CaBe2As2 (space group P-3m1), holes
functional: HSE06 + spin-orbit coupling
(S²σ/τ)_max at T = 300 K: 3.5 ×10¹⁰ W/(m K² s)
(S²σ/τ)_max at T = 600 K: 12 ×10¹⁰ W/(m K² s)
(S²σ/τ)_max at T = 900 K: 24 ×10¹⁰ W/(m K² s)

SnAl3Ca2 (space group No. 166)
functional: r2SCAN
V_zz(Ca): -0.20 ×10²¹ V/m²
η_Q(Ca): 0.00
Ca quadrupolar coupling constant C_Q (absolute value): 0.202 MHz
highest ν_NQR(Ca): 0.043 MHz
V_zz(Al): 1.90 ×10²¹ V/m²
η_Q(Al): 0.74

non-crystalline Si-Ca-La-O (cation ratio Si:Ca:La = 54:27:19)
functional: r2SCAN+rVV10
remark: a learned potential made the glass
density: 3.556 g/cc
modulus of elasticity: 74.388 GPa
average cation CN: 5.204
average bond distance: 2.110 Å
formation energy per atom (E_form): -3.284 eV per atom

Al11Fe4 (space group No. 2)
functional: r2SCAN
remark: metallic, and in good metals electrons carry most of the heat
B/G ratio: 1.75
speed of sound (longitudinal): 7.48 km/s
S-wave velocity V_S: 4.26 km/s
average speed of sound: 4.73 km/s
Debye temperature θ_D: 591 K
minimum lattice thermal conductivity: 1.6 W/m·K

Rh5Fe2V (space group No. 55)
functional: r2SCAN + spin-orbit coupling
orbital moment per V atom (M ∥ c): -0.008 μ_B
V orbital moment for magnetization along the a axis: -0.008 μ_B

K2SiTe5 (space group No. 140)
functional: r2SCAN+rVV10
occupied Te 5p band centre relative to the VBM: -2.43 eV

WP2 (space group Cmc21), electrons
functional: r2SCAN + spin-orbit coupling
remark: The undoped crystal's own electrons and holes change the coefficient by 10 μV/K or more up to 10²¹ per cm³ at 300 K, up to 10²¹ at 600 K and up to 10²¹ at 900 K, and the second set's often at heavier doping and lower temperature too. Those values, of which some even have their sign reversed, hang on the overlap, and on giving electrons and holes the same relaxation time. r2SCAN can close a real gap. HSE06 gives these bands no gap
Seebeck coefficient α for a doping density of 1e+18/cm³ at 300 K: 2 μV/K
Seebeck coefficient α for a doping density of 1e+19/cm³ at 300 K: 2 μV/K
Seebeck coefficient α for a doping density of 1e+20/cm³ at 300 K: 2 μV/K
Seebeck coefficient α for a doping density of 1e+21/cm³ at 300 K: 1 μV/K

GaRu2Y2 (space group No. 71)
functional: r2SCAN
NN Ru–Ru separation: 2.52 Å
Ru–Ga nearest-neighbor distance: 2.61 Å
Y–Ru nearest-neighbor distance: 2.94 Å